Simulation summary

| Compound | Space group | Method | Formation energy [eV/atom] |
|---|---|---|---|
| TiCCl5F3 | P-1 | r2SCAN+rVV10 | -1.70 |
| F25 Sm1 Sr3 Zr4 | Cm, monoclinic | PBE0 | -4.05 |
| I10 Th1 Tl6 | P-1, triclinic | r2SCAN+rVV10 | -0.90 |
| Cu3Au-type Ag3Au | - | PET-OMAD-S (machine-learned potential) | -0.04 |